Computed values

ZnGa2GeP4 (space group I-42m) by HSE06 → unit-cell volume 324.0 Å³, number of atoms in the cell 16
monoclinic Li2(BF4)F (space group C2/m) by r2SCAN → unit-cell volume 350.7 Å³, number of formula units Z 4, volume per atom 10.96 Å³
RbHgBiBr3Cl3 (space group P1) by MS-PBEl → unit-cell volume 391.2 Å³, number of formula units Z 1
tetragonal CaZrNi2 (space group P4/mmm) by r2SCAN → unit-cell volume 73.20 Å³, number of atoms in the cell 4, volume per atom 18.30 Å³